Calculated properties

r2SCAN run on orthorhombic O₈SnTi₃ [Immm, orthorhombic] finished: mean electronic permittivity = 6.09